First-principles data

Cu₅ZnSi in Cmcm, orthorhombic
functional: r²SCAN
width of the hyperbolic frequency range: 0.00 eV
average interband dielectric loss factor ε″ over the 800–2500 nm band: 36